| formula | symmetry | method | S_vib(50 K) [J/(mol K)] | S_vib(100 K) [J/(mol K)] | S_vib(200 K) [J/(mol K)] | S_vib(298 K) [J/(mol K)] | S_vib(600 K) [J/(mol K)] | S_vib(1000 K) [J/(mol K)] |
|---|---|---|---|---|---|---|---|---|
| ZnBa₂As₂ | Cmc2₁ | r2SCAN+rVV10 | 35.0 | 91.0 | 167.0 | 214.5 | 300.5 | 364.0 |
| ScH₆P₃O₁₂ | R3c | r2SCAN | 37 | 103 | 224 | 330 | 581 | 807 |
| Zn₂K₂RbF₇ | I4/mmm | r2SCAN | 29 | 108 | 252 | 356 | 554 | 706 |
| MnNa₂SiO₄ | Pc | r2SCAN+U | 11.2 | 41.6 | 106.4 | 160.0 | 276.8 | 372.8 |
| TaCoTe₂ | P3m1 | r2SCAN+rVV10 | 15.6 | 49.6 | 103.6 | 140.4 | 208.0 | 258.4 |
| SrCa3O4 | Pm-3m | r2SCAN | 6.4 | 37.6 | 116.0 | 180.0 | 308.8 | 408.0 |
| RhAg₆F₁₂ | R3̄ | r2SCAN | 91 | 238 | 469 | 633 | 946 | 1184 |
| CrHoTeO₆ | P3̄1c | r2SCAN+U | 9.0 | 36.0 | 98.1 | 155.7 | 286.2 | 394.2 |
| Al2GeS | I-42d | r2SCAN | 8.0 | 28.8 | 70.4 | 103.2 | 168.0 | 218.0 |
| Ca₂ZnB₂O₆ | C2/m | r2SCAN | 11 | 48 | 130 | 198 | 348 | 475 |
| Ca₂Li₂Si₂O₇ | P6₁22 | r2SCAN | 9 | 43 | 127 | 207 | 387 | 541 |
| Pd25Ge9 | P-3 | r2SCAN | 170 | 496 | 983 | 1302 | 1880 | 2312 |